Cs$_{2}$TeS$_{2}$ in #36 by PBE -> net moment per formula unit 0.00 μB
Eu2Ni2Al3 in C2/m by r2SCAN -> net moment per formula unit 14.45 μB
Y3Ag2 in P4/mmm by r2SCAN -> net moment per formula unit 0.00 μB
elpasolite K$_{2}$NaCrF$_{6}$ by LAK -> net moment per formula unit 3.0 μB
CeScCo$_{4}$ in #216 by PBE -> net moment per formula unit 0.00 μB
K$_{2}$VO$_{2}$(AsO$_{4}$) in #4 by r2SCAN -> net moment per formula unit 0.00 μB
CuVSSe in #25 by LDA (remark: another spin order may be lower) -> net moment per formula unit 2.0 μB
WCo4Rh4 in Cm by r2SCAN (remark: another spin order may be lower) -> net moment per formula unit 8.15 μB
MnHfN$_{2}$ in #13 by r2SCAN -> net moment per formula unit 0.00 μB
FeCo7Cu2Te2 in P-3m1 by r2SCAN (remark: the magnetic order is undecided) -> net moment per formula unit 17.10 μB
TlGe$_{3}$SbTe$_{5}$ in #160 by r²SCAN+rVV10 -> net moment per formula unit 0.00 μB
PtSi$_{2}$ in #58 by r2SCAN -> net moment per formula unit 0.00 μB